DFT results

According to r2SCAN, ScAlTeO₆ [#163] has a first-order pressure coefficient of the electronic gap of 27.0 meV/GPa, a calculated derivative of the band gap with respect to ln V of -4.80 eV, a calculated derivative of the smallest direct gap with respect to ln V of -5.20 eV and a bulk modulus under hydrostatic loading of 178 GPa.

According to r²SCAN+U, CaSc₂MoO₆ [#1] has a first-order pressure coefficient of the electronic gap of -4.8 meV/GPa, a calculated derivative of the band gap with respect to ln V of 0.79 eV, a calculated derivative of the smallest direct gap with respect to ln V of 0.72 eV, a d ln μ/d ln V of the magnetic moment μ of 0.15 and a bulk modulus under hydrostatic loading of 164 GPa.

According to r2SCAN, NaYTiO4 [Pbcm] has a first-order pressure coefficient of the electronic gap of 26.8 meV/GPa, a calculated derivative of the band gap with respect to ln V of -3.19 eV, a calculated derivative of the smallest direct gap with respect to ln V of -3.19 eV and a bulk modulus under hydrostatic loading of 119 GPa.

According to r²SCAN+rVV10, germanium difluoride [#19] has a first-order pressure coefficient of the electronic gap of -19.0 meV/GPa, a calculated derivative of the band gap with respect to ln V of 0.35 eV, a calculated derivative of the smallest direct gap with respect to ln V of 0.48 eV and a bulk modulus under hydrostatic loading of 18.1 GPa.

At the r2SCAN level, K₃ReH₆ [#225] shows a first-order pressure coefficient of the electronic gap of -10.8 meV/GPa, a calculated derivative of the band gap with respect to ln V of 0.29 eV, a calculated derivative of the smallest direct gap with respect to ln V of 0.28 eV, a d ln μ/d ln V of the magnetic moment μ of 0.07 and a bulk modulus under hydrostatic loading of 26.9 GPa.

At the r2SCAN level, Zn₃BeSe₄ [#215] shows a first-order pressure coefficient of the electronic gap of 72.8 meV/GPa, a calculated derivative of the band gap with respect to ln V of -4.99 eV, a calculated derivative of the smallest direct gap with respect to ln V of -4.99 eV and a bulk modulus under hydrostatic loading of 68.5 GPa.

According to r²SCAN+rVV10, ordered W₀.₇₅Mo₀.₂₅Te₀.₅Se₁.₅ [#187] has a first-order pressure coefficient of the electronic gap of -54.6 meV/GPa, a calculated derivative of the band gap with respect to ln V of 2.08 eV, a calculated derivative of the smallest direct gap with respect to ln V of -1.77 eV and a bulk modulus under hydrostatic loading of 38.2 GPa.

At the r2SCAN level, itsiite (Ba₂CaSi₄B₂O₁₄) shows a first-order pressure coefficient of the electronic gap of 52.8 meV/GPa, a calculated derivative of the band gap with respect to ln V of -4.94 eV, a calculated derivative of the smallest direct gap with respect to ln V of -5.26 eV and a bulk modulus under hydrostatic loading of 93.5 GPa.